r2SCAN meta-GGA predicts that monoclinic Am3BiO3 (space group C2/m) has an elastic constant (C11) of 111 GPa, an elastic constant (C12) of 67.5 GPa, an elastic constant (C13) of 50.5 GPa, an elastic constant (C22) of 137 GPa, an elastic constant (C23) of 65.0 GPa and an elastic constant (C33) of 115 GPa.
r2SCAN meta-GGA gives rhombohedral Al3Ga3InAs7 (space group R3m) (-0.75% biaxial strain parallel to (0001)) a volume of 23.3 Å³ per atom.
In the lab, TiCaO3 (Pnma) shows a density of 3.98 g/cm³ (298 K) and a bulk modulus of 179 GPa. In the lab, TiCaO3 (perovskite, Pnma) shows a shear modulus of 104 GPa (isotropic aggregate value) and a Poisson's ratio of 0.25. r2SCAN meta-GGA gives cubic TiCaO3 (space group Pm-3m) a shear modulus of 117 GPa, a Young's modulus of 292 GPa, a Poisson ratio of 0.25, a density of 3.95 g/cm³, a hydrostatic bulk modulus of 195 GPa and a universal anisotropy index of 0.06.
r2SCAN meta-GGA gives trigonal Hf6ON2 (space group P-31m) an interband ε2 (3 eV) of 11 and an interband ε2 (5 eV) of 8.6.